Computed values

formula; symmetry; system; functional; remark; result
AgAl2; P-3m1; -; DFT (r2SCAN); -; worst-axis resistivity scaling figure of merit ρ_0 × λ 12.7 ×10⁻¹⁶ Ω m²
Sr4SnSe5; I4; -; r2SCAN+rVV10 and r2SCAN; -; "hole–LO-phonon Fröhlich coupling α_h 3.21; hole polaron binding energy 68 meV; effective LO phonon energy ħω_LO 20 meV"
La2Cu2Si; C2/m; -; DFT (r2SCAN); -; "⟨V_Bader⟩(La) 24.7 Å^3; ⟨V_Bader⟩(Cu) 21.4 Å^3; ⟨V_Bader⟩(Si) 23.7 Å^3"
Ru3Sn7; Im-3m; -; DFT (r2SCAN); -; "highest lattice vibrational frequency 234 cm⁻¹; average phonon frequency ⟨ω⟩ 136 cm⁻¹; Debye temperature Θ_D based on the mean phonon frequency ⟨ω⟩ 261 K; largest phonon band gap 17 cm⁻¹; vibrational energy at 0 K 25.3 meV per atom; specific heat at constant volume at 298 K 0.211 kJ/(kg K)"
Lu2ZrO5; C2/c; -; SevenNet-l3i5 (machine-learned potential); -; frequency of the lowest Γ-point optical mode (negative values denote imaginary frequencies) 87.46 cm⁻¹
Ca2Rh12Sn7; P-6; -; DFT (r2SCAN); -; "density 9.33 g/cm³; E_hull (compound itself excluded from the hull) 36 meV per atom; crystal binding energy relative to isolated atoms 4.86 eV per atom; Fermi-level density of states 0.58 per eV per atom"
InS; P63/mmc; -; HSE06 + SOC; -; Seebeck tensor component S_aa at 900 K without doping -802 μV/K
Ca2V2O7; P-1; at T = 300 K; DFT (r2SCAN); -; "cubic anharmonic force as a percentage of the harmonic force at classical thermal displacements 15; 4ph percentage of the scattering rate of heat-carrying modes 12; percentage contribution of tunneling to thermal conductivity 23"
EuBe2P2; P-3m1; -; DFT (r2SCAN); -; "electric field gradient (EFG) V_zz at europium nuclei -5.74 ×10²¹ V/m²; EFG asymmetry parameter η at the Eu site 0.00; magnitude of the Eu quadrupole coupling constant 125 MHz; frequency of the uppermost Eu NQR line 37.6 MHz; electric field gradient (EFG) V_zz at beryllium nuclei 0.00 ×10²¹ V/m²; electric field gradient (EFG) V_zz at phosphorus nuclei -0.69 ×10²¹ V/m²"
RbMn6O12; P-1; -; DFT (r2SCAN); -; bulk elastic modulus 146 GPa
AgBi2CuSe4; Pmn21; -; r2SCAN+rVV10; -; "E_hull 136 meV per atom; crystal binding energy relative to isolated atoms 3.10 eV per atom; density 6.57 g/cm³; SOC-corrected formation energy -0.152 eV per atom"
V2InO6; C2/m; biaxially strained by +0.75% in the (001) plane; DFT (r2SCAN); -; net magnetic moment μ 0.11 μB per atom
TiV3O8; P1; -; r2SCAN+U; -; bulk elastic modulus 169 GPa
C2O2N2Br2; P212121; -; r2SCAN+rVV10; -; "electron effective mass along b 6.5 mₑ; electron effective mass along the c axis 18 mₑ"
15R-SiC; -; Ni substituting for Si, at (0, 0, 0) on Wyckoff site 3a, growth optimized to form this defect; r2SCAN with HSE06 band edges; -; defect formation energy with E_F halfway between the VBM and CBM 4.20 eV
monoclinic ScTaO4(110)/rhombohedral MgTiO3(10-14) interface; -; -; r2SCAN+rVV10; -; "W_sep 1.80 J/m^2; d_min (film–substrate) 1.98 angstrom; interface dipole potential 0.456 eV"
C14H32CaN10O16; P-1; -; r2SCAN+rVV10; -; hole effective mass at 2° from the a axis 21 mₑ
Mg2CrRh5B2; P4/mbm; -; DFT (r2SCAN); -; net magnetic moment μ 0.00 μB per atom
U2O(PO4)2; Cmce; -; r2SCAN+U and HSE06; -; "band center of the strongest IR absorption 1117 cm⁻¹; absolute infrared intensity of the most intense band 3284 km/mol; total infrared intensity 15777 km/mol; highest infrared-active longitudinal optical mode frequency 1250 cm⁻¹"
Hf4Co4Ge7; I4/mmm; -; DFT (r2SCAN); -; "⟨V_Bader⟩(Hf) 14.1 Å^3; ⟨V_Bader⟩(Co) 11.9 Å^3; ⟨V_Bader⟩(Ge) 16.8 Å^3"
Ba3Ca; Fm-3m; -; hybrid DFT (HSE06); -; ΔE_f 0.03 eV per atom
Ti5S8; Pm; -; r2SCAN+rVV10; -; calculated electronic band gap 0.00 eV
P42/mnm IrO2(110) on R-3m GeSb2Te4(0001); -; -; r2SCAN+rVV10; this method failed a lab check: work of separation; W_sep 0.886 J/m^2
NaCrSi2O6; C2/c; -; r2SCAN+U; -; "electric field gradient (EFG) V_zz at sodium nuclei 1.33 ×10²¹ V/m²; EFG asymmetry parameter η at the Na site 0.18; magnitude of the Na quadrupole coupling constant 3.35 MHz; frequency of the uppermost Na NQR line 1.68 MHz; electric field gradient (EFG) V_zz at chromium nuclei 0.77 ×10²¹ V/m²; EFG asymmetry parameter η at the Cr site 0.12"